Calculated properties

With r2SCAN, Reuss's bound at 300 K, we obtain for MgCr2O4 [Fd-3m] a r2SCAN-calculated K_Reuss at 300 K of 182.0 GPa. In the lab, it shows a bulk modulus of 189 GPa (spinel). Calculations on AlNi4Si3 [R3, No. 146] with r2SCAN, Reuss's bound at 300 K yield a r2SCAN-calculated K_Reuss at 300 K of 186.7 GPa. With r2SCAN, Reuss's bound at 300 K, we obtain for osbornite (NTi) a r2SCAN-calculated K_Reuss at 300 K of 284.0 GPa. Experiment gives it a bulk modulus of 318 GPa (rock-salt).